Computed values

Ca3InNSb2 in Immm, No. 71 / DFT-HSE06 / theoretical VBM–CBM gap 0.00 eV
P7Rb3S25Ti3 in P6_3, No. 173 / DFT-HSE06 / theoretical VBM–CBM gap 2.30 eV
Ba3P2Se8 in P-3m1 / DFT-HSE06 / theoretical VBM–CBM gap 1.48 eV
Au2NiPd5 in Pbam, No. 55 / DFT-HSE06 / theoretical VBM–CBM gap 0.00 eV
perovskite-type rubidium tantalate / DFT-HSE06 / theoretical VBM–CBM gap 3.47 eV
Y(CO3)(OH) in P2_12_12_1, No. 19 / DFT-HSE06 / theoretical VBM–CBM gap 7.26 eV
AlY2Zn in Amm2, No. 38 / HSE12 / theoretical VBM–CBM gap 0.00 eV
FeO4 in I-42m, No. 121, in the RuO4 lattice / LDA+U / theoretical VBM–CBM gap 0.67 eV
AlInNSb in P3m1, No. 156 / r2SCAN+D3(BJ) / theoretical VBM–CBM gap 0.00 eV
LiTlPuCl6 in P-31c / r2SCAN+rVV10 / theoretical VBM–CBM gap 1.00 eV
La2CeAlBr3 in P4/mmm / DFT-HSE06 / theoretical VBM–CBM gap 0.00 eV
Cs2HgTiS4 in Fddd / DFT-HSE06 / theoretical VBM–CBM gap 3.46 eV